Within r2SCAN+rVV10, LiAuNb2O6 (space group R3, #146) is found to have a conventional cell volume (hexagonal axes) of 345.0 Å³, a number of formula units Z of 3 and a volume per atom of 11.50 Å³.

scheelite-type silver pertechnetate was studied in PET-OMAD-S (machine-learned potential), where its conventional cell volume equals 314.9 Å³ and its number of formula units Z equals 4.

Within PBEsol, YIr3AlB (space group P6_3/mmc, #194) is found to have a conventional cell volume (Z = 2) of 180.9 Å³ and a volume per atom of 15.08 Å³.

LiHg2TlSe4 (space group I-42m, #121) was studied in HISS, where its conventional cell volume (Z = 2) equals 444.6 Å³.

Within r2SCAN, Sc2CuO4 (space group P4/ncc) (remark: not the ground state) is found to have a conventional cell volume of 313.5 Å³ and a number of formula units Z of 4.

NaFe3Cl12 (space group R3c, #161) was studied in r2SCAN+U+rVV10, where its conventional cell volume (hexagonal axes) equals 2761 Å³ and its number of formula units Z equals 6.

SrZrO3 (SZO) (space group Pnma, #62) was studied in r2SCANh, where its conventional cell volume (20 atoms) equals 276.2 Å³.

NiCoO2 (space group R-3m, #166) was studied in AM05, where its conventional cell volume (hexagonal axes, Z = 3) equals 111.6 Å³.

Within HSE06+D3, Cd2Al2Se3Te2 (space group P-3m1, #164) is found to have a conventional cell volume (9 atoms) of 245.9 Å³.

In3Te2SeS (space group P-1, #2) was studied in PBEsol, where its conventional cell volume (Z = 2) equals 373.4 Å³.

Pb5MgTi2Nb2O15 (space group Cm, #8) was studied in r2SCAN, where its conventional cell volume (Z = 2) equals 658.0 Å³.

LiHfPtAl (space group F-43m) was studied in r2SCAN, where its conventional cell volume equals 247.6 Å³ and its number of atoms in the cell equals 16.